We ran r²SCAN on rhombohedral Rb2Mg(CO3)2 (R-3m) and found that its magnitude of the O quadrupole coupling constant is 8.30 MHz and its O NQR frequency ν_NQR (highest line) is 2.21 MHz.